First-principles data

PET-OMat-S (machine-learned potential) run on tetragonal TiIrAg2 (P4/mmm) finished: lowest zone-centre optic mode frequency (negative when imaginary) = 68.64 cm⁻¹
DFT-r2SCAN run on tetragonal Zr2N (I41/amd), +4.5% isotropic strain within the (001) plane finished: lowest zone-centre optic mode frequency (negative when imaginary) = 159.4 cm⁻¹
DFT-r2SCAN run on trigonal Ba2Zn2O2SeTe (P3m1) finished: lowest zone-centre optic mode frequency (negative when imaginary) = 42.45 cm⁻¹, mean electronic dielectric constant ε∞ = 5.252, mean long-wavelength refractive index = 2.292
MACE-MPA-0 (machine-learned potential) run on rhombohedral Cs3K2AgSb2 (R-3m) finished: lowest zone-centre optic mode frequency (negative when imaginary) = 29.98 cm⁻¹
vdW-DF-C09 run on trigonal RbKPdC2 (P3m1) finished: lowest zone-centre optic mode frequency (negative when imaginary) = 46.83 cm⁻¹
SG4 run on K3H2F (Immm), at 1.5 GPa finished: lowest zone-centre optic mode frequency (negative when imaginary) = 101.2 cm⁻¹, mean electronic dielectric constant ε∞ = 2.554, mean long-wavelength refractive index = 1.598
DFT-r2SCAN run on tetragonal K2InF5 (P4/mmm) finished: lowest zone-centre optic mode frequency (negative when imaginary) = -66.44 cm⁻¹, mean electronic dielectric constant ε∞ = 1.870, mean long-wavelength refractive index = 1.367, refractive index difference ne − no = 0.027
DFT-HSE06 run on cubic Fr2MoCuI6 (Fm-3m) (remark: not the ground state) finished: lowest zone-centre optic mode frequency (negative when imaginary) = -45.60 cm⁻¹
DFT-PBEsol run on monoclinic Ta2WVC2 (Pm) finished: lowest zone-centre optic mode frequency (negative when imaginary) = 136.0 cm⁻¹, electron-phonon interaction constant lambda = 0.297, electron MFP at 300 K = 8.770 nm
r2SCAN+D3(BJ) run on monoclinic C22H14N2 (P21/c), at a pressure of 4.5 GPa finished: lowest zone-centre optic mode frequency (negative when imaginary) = 59.73 cm⁻¹
N12 run on rhombohedral InGaNAs (R3m), -3% isotropic strain within the (0001) plane finished: lowest zone-centre optic mode frequency (negative when imaginary) = 20.22 cm⁻¹
SevenNet-0 (machine-learned potential) run on tetragonal MgTeO4 (I-4), at the lattice parameters of MgSeO4 finished: lowest zone-centre optic mode frequency (negative when imaginary) = 109.7 cm⁻¹
DFT-PBEsol run on tetragonal Sr2Au2MgO2Se2 (I4/mmm) finished: lowest zone-centre optic mode frequency (negative when imaginary) = -66.56 cm⁻¹
HSE06+D3(BJ) run on SnS2 (R-3m), +1.6% biaxial strain in the (0001) plane finished: lowest zone-centre optic mode frequency (negative when imaginary) = 28.71 cm⁻¹
DFT-r2SCAN run on orthorhombic Sr2Ag (Pnnm), at a pressure of 4 GPa finished: lowest zone-centre optic mode frequency (negative when imaginary) = 28.22 cm⁻¹
SevenNet-0 (machine-learned potential) run on orthorhombic FeZn2 (Cmcm) (remark: doubtful: it relaxed to a cell whose proportions differ from the given one's by over 8%) finished: lowest zone-centre optic mode frequency (negative when imaginary) = 52.61 cm⁻¹
DFT-HSE06 run on trigonal LaAuCdSb2 (P3m1), at the lattice parameters of LaAuZnSb2 finished: lowest zone-centre optic mode frequency (negative when imaginary) = 49.59 cm⁻¹
PET-OMAD-S (machine-learned potential) run on Au5Ag (Cmmm), -1% uniaxial strain along [010] finished: lowest zone-centre optic mode frequency (negative when imaginary) = 71.09 cm⁻¹
DFT-r2SCAN run on hexagonal Na3Sr3AsSb2 (P-62m), at a pressure of 1.5 GPa finished: lowest zone-centre optic mode frequency (negative when imaginary) = 89.66 cm⁻¹, mean electronic dielectric constant ε∞ = 7.674, mean long-wavelength refractive index = 2.770
SevenNet-l3i5 (machine-learned potential) run on orthorhombic Hf2TiCN2 (Imm2) finished: lowest zone-centre optic mode frequency (negative when imaginary) = 114.3 cm⁻¹
DFT-r2SCAN run on orthorhombic TiHf2 (Cmmm) finished: lowest zone-centre optic mode frequency (negative when imaginary) = -72.36 cm⁻¹
DFT-r2SCAN run on trigonal CdHg2S3 (P3m1) finished: lowest zone-centre optic mode frequency (negative when imaginary) = 20.98 cm⁻¹
DFT-HSE06 run on tetragonal WO3 (tungsten trioxide) (P-421m), +1.5% (001) biaxial strain, out-of-plane dimension fixed finished: lowest zone-centre optic mode frequency (negative when imaginary) = 70.85 cm⁻¹
PET-MAD-S 1.6 (machine-learned potential) run on orthorhombic BaSrCuAs2 (Cmc21), +1.5% shear, axes [001] and [010] (remark: doubtful: it relaxed to a cell whose proportions differ from the given one's by over 8%) finished: lowest zone-centre optic mode frequency (negative when imaginary) = -64.36 cm⁻¹